First-principles data

- K$_2$TeO$_3$ (P$\bar{3}$), point defect N$_{\mathrm{O}}$: r2SCAN with HSE06 band edges emission width at 300 K (hole capture at charge -1) 0.53 eV
- Ag$_2$GeF$_7$ (C2/c): r²SCAN energy above hull 63 meV/atom, cohesive energy 3.50 eV/atom, density 4.34 g/cm³
- YAlF$_6$ (Fm$\bar{3}$m), point defect O$_{\mathrm{F}}$: r2SCAN with HSE06 band edges zero phonon line (electron capture at charge 0) 4.79 eV, relaxation energy (electron capture at charge 0) 1.94 eV, mean phonon energy (electron capture at charge 0) 56 meV, lower bound on the Huang Rhys factor (electron capture at charge 0) 34.6, classical barrier to nonradiative capture (electron capture at charge 0) 1.05 eV, emission peak if radiative (electron capture at charge 0) 2.85 eV
- Cs$_8$Au$_3$Br$_4$Cl (R$\bar{3}$m): r2SCAN+rVV10 electrons per atom (filled shells, Cl 3p) 5.8, band centre from the valence band top (filled shells, Cl 3p) -1.64 eV
- RbCd(CO$_3$)F (P$\bar{6}$c2), negative charge carriers (e⁻): r2SCAN + SOC Seebeck coefficient at 900 K (doping 1e+18 per cm³) -563 μV/K, Seebeck coefficient at 900 K (doping 1e+19 per cm³) -366 μV/K, Seebeck coefficient at 900 K (doping 1e+20 per cm³) -181 μV/K
- La$_3$Rh$_2$Cu$_2$Ge$_2$Si$_2$ (Immm): r²SCAN shear modulus 63.0 GPa, Young's modulus 159 GPa, Poisson ratio 0.26, density 7.26 g/cm³, hydrostatic bulk modulus 109 GPa, universal anisotropy index 0.12
- Lu$_2$Ru$_{0.75}$Sn$_{1.25}$O$_7$ (Fd$\bar{3}$m), randomly mixed alloy: r²SCAN formation energy -2.6 eV per atom
- ZnCN2 (R-3m), holes: HSE06 + SOC Seebeck coefficient at 600 K (doping 1e+18 per cm³) 787 μV/K, Seebeck coefficient at 600 K (doping 1e+19 per cm³) 588 μV/K, Seebeck coefficient at 600 K (doping 1e+20 per cm³) 390 μV/K, Seebeck coefficient at 600 K (doping 1e+21 per cm³) 194 μV/K
- TaRu$_3$ (Pm$\bar{3}$m): PBEsol+DMFT at 600 K with a fixed double counting magnetic ions' share of the states at the poorer edge of the gap by DMFT, taken as 0 if there is no gap or a wide band sets it 0.00 %
- Pd(111) on LiF(110) (rock salt structure): r2SCAN+rVV10 (remark: this method failed a lab check: a work of adhesion's change between two substrates) work of separation 0.65 J/m², work of adhesion (at most twice the metal's surface energy) 0.65 J/m², contact angle 131 degrees
- Ni$_2$IrZn (Pmm2): r²SCAN permittivity at 633 nm (ε1) -10, permittivity at 633 nm (ε2) 24
- Ta7Ru6B8 (P6/m), (20-21) surface: r²SCAN surface energy 3.1 J/m²
- La6As3PS2 (C2/m), (11-2) surface, ending in La6As3PS2 over La6As3PS2: r2SCAN+rVV10 surface energy 0.8 J/m²
- LiScP$_2$O$_7$ (P2$_1$): r²SCAN (remark: without LO-TO splitting) highest zone-center phonon frequency 1216 cm⁻¹
- HgZn$_2$CdSSe$_3$ (Cm), under biaxial strain of -1.5% in the (001) plane: PBEsol lowest optical phonon at the zone centre (negative if imaginary) 23.41 cm⁻¹
- ThSn$_6$Ru$_4$Te$_6$ (R$\bar{3}$): PBEsol calculated band gap 0.4 eV